{"compound": "Sc2HfZrAs4", "space_group": "P2/m", "method": "r2SCAN", "volume [Å³/atom]": 20.2}
{"compound": "MgO", "space_group": "Fm-3m", "system": "B on Mg's site", "method": "r2SCAN", "remark": "some electrons of B_Mg(-2) may be the host's own", "transition level above valence band (-1/-2) [eV]": 5.80}
{"compound": "CsKNa2Te2", "space_group": "No. 164", "method": "PET-OMAD-S+D3(BJ) (machine-learned potential)", "lowest optical phonon at the zone centre (negative if imaginary) [cm⁻¹]": 56.09}
{"compound": "BaCoIn4", "space_group": "No. 51", "method": "r2SCAN", "electrons per atom (filled shells, Ba 5p)": 5.9, "band centre from the Fermi level (filled shells, Ba 5p) [eV]": -13.82, "electrons per atom (filled shells, Co 3d)": 8.0, "band centre from the Fermi level (filled shells, Co 3d) [eV]": -1.43, "electrons per atom (filled shells, In 5s)": 1.2, "band centre from the Fermi level (filled shells, In 5s) [eV]": -5.21}